| Compound | Space group | Case | Method | Remark | Seebeck coefficient at 300 K (doping 1e+18 per cm³) [μV/K] | Seebeck coefficient at 300 K (doping 1e+19 per cm³) [μV/K] | Seebeck coefficient at 300 K (doping 1e+20 per cm³) [μV/K] | Seebeck coefficient at 300 K (doping 1e+21 per cm³) [μV/K] |
|---|---|---|---|---|---|---|---|---|
| ordered InAs0.75P0.25 | P-43m | p-type conduction | r2SCAN with spin–orbit coupling | The undoped crystal's own electrons and holes change the coefficient by 10 μV/K or more up to 10¹⁸ per cm³ at 600 K and up to 10¹⁹ at 900 K, and the second set's often at heavier doping and lower temperature too. Those values, of which some even have their sign reversed, hang on the gap, and on giving electrons and holes the same relaxation time. r2SCAN usually makes a gap too narrow. HSE06 gives these bands a gap of 0.57 eV | 452 | 260 | 109 | 43 |
| Ba2Hf3O8 | C2/m | n-type carriers | HSE06 with spin–orbit coupling | - | -467 | -274 | -126 | -56 |
| K3PdH5 | P4/mbm | n-type carriers | HSE06 with spin–orbit coupling | - | -541 | -347 | -177 | -81 |
| CuPO3 | R-3 | p-type conduction | HSE06 with spin–orbit coupling | The holes are so heavy that they may hop rather than move in bands, which the calculation assumes | 832 | 634 | 435 | 233 |